Calculated properties

r2SCAN meta-GGA gives In2RuSc6 [P-62m] a Re ε_r at 633 nm wavelength of -0.17 and an absorptive part ε_2 of the complex permittivity for 633 nm light of 12.